First-principles data

We ran r2SCAN on PdAgZn3 (P21/m, No. 11) and found that its shortest Pd–Zn distance is 2.62 Å, its minimum Zn–Zn interatomic distance is 2.63 Å and its shortest Ag–Zn distance is 2.68 Å.
When ScMn3Si2 (P6/mmm, No. 191) is calculated with r2SCAN, the shortest Mn–Si distance is 2.42 Å and the shortest Sc–Si distance is 2.98 Å.
When Nd2As4O9 (P-1) is calculated with r2SCAN, the shortest As–O distance is 1.72 Å and the shortest Nd–O distance is 2.38 Å.
We ran r2SCAN on La7Sn3N2 (Cmmm, No. 65) and found that its shortest La–N distance is 2.50 Å and its shortest La–Sn distance is 3.38 Å.
We ran r2SCAN on LiSr4B3N6 (Im-3m, No. 229) and found that its shortest B–N distance is 1.34 Å, its shortest Li–N distance is 2.38 Å and its shortest Sr–N distance is 2.68 Å.
When Zr3O (R-3c, No. 167) is calculated with r2SCAN, the shortest Zr–O distance is 2.27 Å.
We ran r2SCAN on Ni14AlAs (P4/mmm, No. 123) and found that its minimum Ni–Ni interatomic distance is 2.46 Å, its shortest Ni–Al distance is 2.49 Å and its shortest Ni–As distance is 2.49 Å.
When Ba2Pd4Ge3As (P-4m2, No. 115) is calculated with r2SCAN, the shortest Pd–Ge distance is 2.56 Å, the shortest Pd–As distance is 2.60 Å and the shortest Ba–Ge distance is 3.37 Å.